Formula & Symmetry & Theory & Position of the strongest infrared absorption band [1/cm] & Integrated intensity of the strongest infrared absorption band [km/mol] & Total infrared absorption intensity [km/mol] & Highest LO frequency of the IR-active modes [1/cm] \\
\hline
Cl$_{6}$Cs$_{2}$Th & P$\bar{3}$m1 & r²SCAN+rVV10 and r²SCAN & 260 & 623 & 1193 & 298 \\